Within SevenNet-0 (machine-learned potential), NaAg3Ta2Sb2O12 (R3) is found to have a volume of the unit cell (hexagonal axes) of 740.4 Å³ and a number of atoms in the cell of 60.
HfGeSi4N8 (Pm) was studied in DFT (PBEsol), where its volume of the unit cell equals 163.7 Å³ and its number of atoms in the cell equals 14.
Within DFT (r2SCAN), Ba3Hf2O7 (I4/mmm) is found to have a volume of the unit cell (Z = 2) of 379.9 Å³.
Within DFT (PBEsol), GaIn3Sb4 (Pmm2) is found to have a volume of the unit cell of 264.5 Å³ and a number of formula units Z of 1.
Cd2Zn2SeTe3 (Amm2) was studied in PET-MAD-S 1.6 (machine-learned potential), where its volume of the unit cell equals 482.7 Å³, its number of formula units Z equals 2 and its volume per atom equals 30.17 Å³.
Within hybrid DFT (HSE06), Co3IrY2 (R-3m) is found to have a volume of the unit cell (hexagonal axes) of 304.1 Å³, a number of formula units Z of 3 and a volume per atom of 16.90 Å³.
Hg3Cd3Se2Te4 (Cm) was studied in MACE-MPA-0 (machine-learned potential), where its volume of the unit cell equals 831.4 Å³ and its number of formula units Z equals 2.
Within DFT (PBE), Au2In2SnSb (Pmm2) is found to have a volume of the unit cell (12 atoms) of 311.8 Å³.